Simulation summary

## ordered AuI0.5Br0.5 (space group Cmme, #67)
HSE06 results
theoretical lowest direct bandgap: 2.25 eV

## Pb(PF6)2 (space group P-4m2, #115)
HSE06 results
theoretical lowest direct bandgap: 8.26 eV

## NaInSe2 (space group R-3m, #166)
HSE06 results
theoretical lowest direct bandgap: 2.12 eV

## Mg2CdWN4 (space group Pmn2_1, #31)
HSE06 results
theoretical lowest direct bandgap: 3.93 eV

## Li2S2 (space group I4/mcm)
HSE06 results
theoretical lowest direct bandgap: 3.37 eV
calculated density: 1.57 g/cm³
formation energy with respect to competing phases: 136 meV per atom

## Cs2RbInCl6 (space group R-3, #148)
HSE06 results
theoretical lowest direct bandgap: 5.34 eV

## ThO(OH)Cl (space group P3m1)
HSE06 results
theoretical lowest direct bandgap: 5.55 eV
calculated density: 5.73 g/cm³
formation energy with respect to competing phases: 99 meV per atom

## KYS2 (space group R-3m, #166)
HSE06 results
theoretical lowest direct bandgap: 4.10 eV

## Mg2HfSe4 (space group Fd-3m, #227)
HSE06 results
theoretical lowest direct bandgap: 3.12 eV

## MgS (magnesium sulfide) (space group R3m, #160)
r2SCAN results
theoretical lowest direct bandgap: 4.14 eV

## CdSn2Br6 (space group R-3m)
HSE06 results
theoretical lowest direct bandgap: 2.79 eV

## Hg2GeSe2S2 (space group C2, #5)
HSE06 results
theoretical lowest direct bandgap: 1.44 eV

## LiSbBr4 (space group Pnna, #52)
r²SCAN+rVV10 results
theoretical lowest direct bandgap: 2.80 eV

## MgAuCl3 (space group Pnma)
HSE06 results
theoretical lowest direct bandgap: 4.07 eV

## NiPdF6 (space group R-3, #148)
r²SCAN+U results
theoretical lowest direct bandgap: 2.14 eV

## K2Al2As2O7 (space group P-3m1, #164)
HSE06 results
theoretical lowest direct bandgap: 5.72 eV